{"compound": "CrPd6Au2", "space_group": "#12", "method": "HSE12s", "remark": "not the ground state", "volume of the conventional unit cell [Å³]": 281.9, "number of formula units Z": 2}
{"compound": "AlGaNP", "space_group": "#1", "method": "PET-MAD-S 1.6 (machine-learned potential)", "volume of the conventional unit cell (Z = 3) [Å³]": 181.9}
{"compound": "FeIr", "space_group": "#221", "method": "DFT (r2SCAN)", "unit cell volume (Z = 1) [Å³]": 26.74}
{"compound": "Ti6CN5", "space_group": "#12", "method": "GFN1-xTB (tight binding)", "volume of the conventional unit cell (Z = 2) [Å³]": 223.2}
{"compound": "LaMn2GeSi", "space_group": "#107", "method": "DFT (r2SCAN)", "unit cell volume (Z = 2) [Å³]": 190.7}
{"compound": "CuAl4", "space_group": "#166", "method": "MACE-MPA-0 (machine-learned potential)", "unit cell volume (hexagonal axes, Z = 3) [Å³]": 231.2}
{"compound": "Sc3Zn2In", "space_group": "#123", "method": "PET-OMat-S (machine-learned potential)", "unit-cell volume [Å³]": 120.5, "number of formula units Z": 1}
{"compound": "CaCuP", "space_group": "#194", "method": "MACE-MPA-0 (machine-learned potential)", "unit cell volume [Å³]": 110.9, "number of atoms in the cell": 6}
{"compound": "NaAg2Cu2Fe5Se10", "space_group": "#3", "method": "DFT (r2SCAN)", "cell volume V [Å³]": 1010, "number of formula units Z": 2}
{"compound": "CsTbZnSe3", "space_group": "#63", "method": "r2SCAN+rVV10", "unit cell volume (24 atoms) [Å³]": 712.6}
{"compound": "Al3Ga3Sb2As4", "space_group": "P3m1", "method": "PET-OMAD-S (machine-learned potential)", "cell volume [Å³]": 297.1, "number of formula units Z": 1}
{"compound": "Pd3Au8In", "space_group": "#156", "method": "DFT (r2SCAN)", "volume of the unit cell [Å³]": 204.8, "number of formula units Z": 1, "volume per atom [Å³]": 17.07}
{"compound": "CdZn2S3", "space_group": "#119", "method": "DFT (LDA)", "unit cell volume (12 atoms) [Å³]": 245.5}
{"compound": "CuScGeSe3", "space_group": "Cmcm", "method": "DFT (r2SCAN)", "volume of the conventional unit cell (Z = 4) [Å³]": 525.6}
{"compound": "Sn2W2Se5Te3", "space_group": "#156", "method": "rev-vdW-DF2", "cell volume [Å³]": 301.0, "number of formula units Z": 1}
{"compound": "CdTiO3", "space_group": "Pnma", "method": "r2SCAN+U", "volume of the conventional unit cell (Z = 4) [Å³]": 220.2}
{"compound": "MgPb2ZnTe4", "space_group": "#160", "method": "DFT (LDA)", "unit-cell volume (hexagonal axes) [Å³]": 857.2, "number of atoms in the cell": 24}
{"compound": "ScAuAg", "space_group": "#107", "method": "SCAN", "conventional cell volume (6 atoms) [Å³]": 108.3, "volume per atom [Å³]": 18.04}
{"compound": "Mn6Ga2B", "space_group": "I4/mmm", "method": "DFT (r2SCAN)", "unit-cell volume (18 atoms) [Å³]": 242.3, "volume per atom [Å³]": 13.46}
{"compound": "Hf3SnS3Se5", "space_group": "#156", "method": "PBE+D3(BJ)", "unit-cell volume [Å³]": 283.8, "number of atoms in the cell": 12}
{"compound": "Ba2Ni3", "space_group": "#164", "method": "OFR2", "cell volume [Å³]": 134.8, "number of formula units Z": 1}
{"compound": "Hf4AlC2O", "space_group": "P-6m2", "method": "DFT (r2SCAN)", "unit cell volume (8 atoms) [Å³]": 114.8}
{"compound": "Fe3SbAs2O12", "space_group": "P21/c", "method": "r2SCAN+U", "volume of the unit cell (Z = 2) [Å³]": 368.6, "volume per atom [Å³]": 10.24}
{"compound": "LaAlGe2", "space_group": "#164", "method": "hybrid DFT (HSE06)", "unit cell volume (Z = 2) [Å³]": 183.6, "volume per atom [Å³]": 22.95}